SrAu4Al8Si (space group P4mm) by r²SCAN → energy above the convex hull 13 meV atom⁻¹, crystal binding energy relative to isolated atoms 4.02 eV/atom, total DOS at the Fermi energy 0.27 per eV per atom, bare Sommerfeld coefficient 8.8 mJ/(mol K²), ρ 7.04 g/cm³, ΔEf with SOC -0.563 eV/atom
SrCaAu₄ intermetallic (space group P6/mmm) by r²SCAN → energy above the convex hull 5 meV atom⁻¹, crystal binding energy relative to isolated atoms 3.70 eV/atom, total DOS at the Fermi energy 0.29 per eV per atom, bare Sommerfeld coefficient 4.14 mJ/(mol K²), ρ 10.55 g/cm³, ΔEf with SOC -0.766 eV/atom
ZrNiPdAl (space group P-3m1) by r²SCAN → energy above the convex hull 9 meV atom⁻¹, crystal binding energy relative to isolated atoms 5.25 eV/atom, total DOS at the Fermi energy 0.63 per eV per atom, bare Sommerfeld coefficient 5.88 mJ/(mol K²), ρ 7.44 g/cm³
ScNi₉Sn₂ intermetallic (space group P4/mmm) by r²SCAN → energy above the convex hull 28 meV atom⁻¹, crystal binding energy relative to isolated atoms 4.58 eV/atom, total DOS at the Fermi energy 0.61 per eV per atom, bare Sommerfeld coefficient 17.2 mJ/(mol K²), ρ 8.98 g/cm³, ΔEf with SOC -0.206 eV/atom
Li₂Pd₄HgPb intermetallic (space group R3̄m) by r²SCAN → energy above the convex hull 17 meV atom⁻¹, crystal binding energy relative to isolated atoms 3.25 eV/atom, total DOS at the Fermi energy 0.41 per eV per atom, bare Sommerfeld coefficient 7.76 mJ/(mol K²), ρ 10.86 g/cm³, ΔEf with SOC -0.402 eV/atom
Y₃Rh₅Si₂ (yttrium rhodium silicide) (space group P4/mbm) by r²SCAN → energy above the convex hull 17 meV atom⁻¹, crystal binding energy relative to isolated atoms 5.93 eV/atom, total DOS at the Fermi energy 0.27 per eV per atom, bare Sommerfeld coefficient 6.5 mJ/(mol K²), ρ 7.98 g/cm³
Y₄RhTe₃ (yttrium rhodium telluride) (space group P2/c) by r2SCAN+rVV10 → energy above the convex hull 24 meV atom⁻¹, crystal binding energy relative to isolated atoms 5.24 eV/atom, total DOS at the Fermi energy 0.56 per eV per atom, bare Sommerfeld coefficient 10.56 mJ/(mol K²), ρ 6.17 g/cm³, ΔEf with SOC -1.392 eV/atom
Y2NiAuAl6 (space group P4mm) by r²SCAN → energy above the convex hull 31 meV atom⁻¹, crystal binding energy relative to isolated atoms 4.40 eV/atom, total DOS at the Fermi energy 0.36 per eV per atom, bare Sommerfeld coefficient 8.4 mJ/(mol K²), ρ 5.32 g/cm³, ΔEf with SOC -0.627 eV/atom
NbRh₂ intermetallic (space group Cmmm) by r²SCAN → energy above the convex hull 0.0 meV atom⁻¹, crystal binding energy relative to isolated atoms 6.32 eV/atom, total DOS at the Fermi energy 0.57 per eV per atom, bare Sommerfeld coefficient 4.02 mJ/(mol K²), ρ 11.08 g/cm³
Hf₃Zr₃CuSb₂ (hafnium zirconium copper antimonide) (space group P6̄2m) by r²SCAN → energy above the convex hull 0.0 meV atom⁻¹, crystal binding energy relative to isolated atoms 5.58 eV/atom, total DOS at the Fermi energy 0.63 per eV per atom, bare Sommerfeld coefficient 13.32 mJ/(mol K²), ρ 9.73 g/cm³, ΔEf with SOC -0.568 eV/atom
NbFeSn (space group F-43m) by r²SCAN → energy above the convex hull 86 meV atom⁻¹, crystal binding energy relative to isolated atoms 4.81 eV/atom, total DOS at the Fermi energy 0.34 per eV per atom, bare Sommerfeld coefficient 2.43 mJ/(mol K²), ρ 8.09 g/cm³, ΔEf with SOC -0.026 eV/atom
BaIn4Ga (space group Cmcm) by r²SCAN → energy above the convex hull 101 meV atom⁻¹, crystal binding energy relative to isolated atoms 2.74 eV/atom, total DOS at the Fermi energy 0.43 per eV per atom, bare Sommerfeld coefficient 6.12 mJ/(mol K²), ρ 6.60 g/cm³